DFT results

HSE06 hybrid DFT run on ordered CsTe0.5S1.5 (P21/c, #14) finished: calculated smallest valence-to-conduction band separation at the same k-point = 3.39 eV, calculated Eg^SOC = 3.33 eV, calculated minimum vertical band gap in the presence of SOC = 3.35 eV
r2SCAN shifted to the HSE06 gap + spin-orbit coupling run on potassium lead chloride (P21/c, #14) finished: direct absorption onset at α = 1 μm⁻¹ = 4.03 eV, calculated absorption edge offset above Eg = 0.10 eV, direct absorption onset at α = 10 μm⁻¹ = 4.20 eV, α at 589 nm (direct transitions only) = 0.00 per μm, ideal solar cell efficiency η (thickness L = 0.5 μm, direct absorption) = 0.0 %
r2SCAN meta-GGA run on Ca3NiPd2Pt6 (R-3m, #166) finished: d ln M/d ln V = 7.64, bulk modulus under hydrostatic loading = 143 GPa
r2SCAN meta-GGA run on Ti2Rh3Sn (P-3m1, #164) finished: formation enthalpy = -0.75 eV per atom
r2SCAN meta-GGA run on ordered CaMg0.5Zn2.5 (Cmcm, #63), neutral Zn monovacancy (VZn), site 4c at 0 0.39 0.25, Zn-rich (remark: ends as Mg on Zn's site beside a vacancy of Mg) finished: E_f = 0.49 eV
HSE06 hybrid DFT run on CuSnZn2O4 (Pmm2, #25) finished: net magnetic moment μ = 0.12 μB/atom
r2SCAN meta-GGA run on Na4PaU3S8 (R-3m, #166) finished: magnitude of the spin contribution to the protactinium magnetic moment in the presence of SOC = 1.06 μ_B, magnitude of the spin contribution to the uranium magnetic moment in the presence of SOC = 2.37 μ_B
r2SCAN meta-GGA run on Ti4ZnAl11 (P4mm), V substituting for Ti (site 1 of 4), 12.5% V finished: cell length a = 3.872 Å, lattice parameter c = 16.38 Å, average of the 12 shortest interatomic distances from the doping site = 2.786 Å, ΔV_atom/V_atom = -0.909 %
r2SCAN shifted to the HSE06 gap run on Ag8SeF6 (R-3, #148) finished: refractive index for 589 nm light polarised normal to the c axis = 2.36, refractive index along the c axis at 589 nm = 2.77
r2SCAN+U run on Sr6YFe(BO3)6 (R-3, #148) finished: rms atomic displacement of strontium per Cartesian direction at 0 K = 0.041 Å, rms atomic displacement of yttrium per Cartesian direction at 0 K = 0.036 Å, rms atomic displacement of iron per Cartesian direction at 0 K = 0.039 Å, rms atomic displacement of boron per Cartesian direction at 0 K = 0.052 Å, rms atomic displacement of oxygen per Cartesian direction at 0 K = 0.059 Å
HSE06 hybrid DFT run on V2O2F3 (Cc) finished: calculated smallest valence-to-conduction band separation at the same k-point = 2.12 eV
r2SCAN meta-GGA run on Sc3Ru3SiSb2 (P-62m, #189) finished: Sb quadrupolar coupling constant CQ (absolute value) = 120 MHz, position of the highest-frequency peak in the antimony NQR spectrum = 36.0 MHz